Calculated properties

| Compound | Space group | Functional | Result |
|---|---|---|---|
| V2NAs | P63/mmc | PET-OMat-S (machine-learned potential) | unit cell volume (Z = 2) 94.77 Å³; volume per atom 11.85 Å³ |
| Ti2PdNi3Al2 | P-4m2 | WC | unit cell volume 104.3 Å³; number of atoms in the cell 8; volume per atom 13.04 Å³ |
| Ti$_3$AlN$_4$ | Pm$\bar{3}$m | PET-OMAD-S (machine-learned potential) | unit cell volume (Z = 1) 73.31 Å³ |
| WNbS$_2$Se$_2$ | Amm2 | r2SCAN+D3(BJ) | unit cell volume 239.2 Å³; number of atoms in the cell 12 |